DFT results

Formula & Symmetry & Theory & Result \\
\hline
Hg1 Mg2 Te3 & #44 & the study of doping limits (r²SCAN+rVV10, against HSE06's band edges) & p-type doping limit above the VBM 0.17 eV; n-type doping limit below the CBM 0.29 eV \\
olivine-type Ca2GeO4 & - & the study of doping limits (r²SCAN, against HSE06's band edges) & p-type doping limit above the VBM 0.95 eV \\
ilmenite ZnSnO3 & - & the study of doping limits (r²SCAN, against HSE06's band edges) & p-type doping limit above the VBM 2.04 eV; n-type doping limit below the CBM -0.63 eV \\
In1 Na1 Te2 & #140 & the study of doping limits (r²SCAN+rVV10, against HSE06's band edges) & p-type doping limit above the VBM -0.11 eV; n-type doping limit below the CBM 0.16 eV \\
Ag2HgSnTe2Se2 & C2 & the study of doping limits (r²SCAN+rVV10, against HSE06's band edges) & p-type doping limit above the VBM 0.20 eV; n-type doping limit below the CBM -0.03 eV \\
Cd1 Te2 & #205 & the study of doping limits (r²SCAN+rVV10, against HSE06's band edges) & p-type doping limit above the VBM -0.33 eV \\